Simulation summary

According to r²SCAN, CuCPS [R3m] (R3m order with 55% unlike pairs) has a mass per unit volume of 2.869 g/cm³, a mean distance to the closest neighbouring atom of 1.760 Å, an a-axis length of 7.860 Å and a c-axis lattice parameter of 17.99 Å.

At the r²SCAN level, glassy Fe0.57Ga0.12Zr0.12B0.19 (remark: a learned potential made the glass) shows a mass density ρ_m of 7.184 g/cm³ and a per-atom formation energy of -0.082 eV per atom.

According to r²SCAN, monoclinic KTiCd5 [P2_1/m] has a mass per unit volume of 5.46 g/cm³, a formation energy ΔE_cp relative to the most competing phases of 219 meV/atom, an atomisation energy per atom of 1.45 eV per atom and a density of states at the Fermi level of 0.44 per eV per atom.

According to HSE, monoclinic BeCu2ZrS4 [C2] has a mass per unit volume of 3.952 g/cm³ and a mean distance to the closest neighbouring atom of 2.209 Å.

At the r²SCAN+U level, triclinic Na4Fe2RuOsO12 [P-1] shows a mass per unit volume of 5.28 g/cm³, a formation energy ΔE_cp relative to the most competing phases of 57 meV/atom and a density of states at the Fermi level of 0.26 per eV per atom.

At the r²SCAN level, cubic NiCo5S8 [F-43m] shows a mass per unit volume of 4.92 g/cm³.

At the r²SCAN level, tetragonal ZrTaCN [P4/mmm] shows a mass per unit volume of 10.68 g/cm³, a formation energy ΔE_cp relative to the most competing phases of 88 meV/atom, an atomisation energy per atom of 7.72 eV per atom and a density of states at the Fermi level of 0.32 per eV per atom.

According to r²SCAN, monoclinic LiAgGaF5 [C2/c] has a mass per unit volume of 4.61 g/cm³.

At the r²SCAN level, AuCuZnAl [F-43m] shows a mass per unit volume of 10.24 g/cm³, a mean distance to the closest neighbouring atom of 2.648 Å, an a-axis length of 6.116 Å and an average distance from the Au site to its 8 nearest neighbors of 2.648 Å.

At the r²SCAN level, hexagonal GeSi7 [P6_3mc] shows a mass per unit volume of 2.73 g/cm³, a formation energy ΔE_cp relative to the most competing phases of 17 meV/atom and an atomisation energy per atom of 4.55 eV per atom.

At the r²SCAN level, tetragonal CeRu2Si2 [I4/mmm] shows a mass per unit volume of 7.72 g/cm³, a formation energy ΔE_cp relative to the most competing phases of -158 meV/atom, an atomisation energy per atom of 6.12 eV per atom and a density of states at the Fermi level of 0.64 per eV per atom.

At the r²SCAN+rVV10 level, tetragonal Ga2GeTe [P-4m2] shows a mass per unit volume of 5.40 g/cm³ and an atomisation energy per atom of 3.37 eV per atom.

According to GGA-PBEsol, Ti3BO [Pmn21] has a mass per unit volume of 4.97 g/cm³, a formation energy ΔE_cp relative to the most competing phases of 34 meV/atom and a density of states at the Fermi level of 0.36 per eV per atom.

At the r²SCAN+rVV10 level, amorphous Sn71In29 oxide (remark: a learned potential made the glass) shows a dens. of 6.75 g/cm³.

At the r²SCAN+rVV10 level, ZrAlOxNy glass (Zr:Al = 54:46, O:N = 55:45) (remark: a learned potential made the glass) shows a mass density ρ_m of 4.602 g/cm³, a Young's modulus of elasticity of 155.457 GPa, an average cation coordination number of 5.144, an avg. bond length of 2.038 Å and a per-atom formation energy of -2.518 eV per atom.

At the HSE06+D3 level, rhombohedral Bi3GaTe6 [R3m] shows a mass per unit volume of 7.96 g/cm³ and a formation energy ΔE_cp relative to the most competing phases of 55 meV/atom.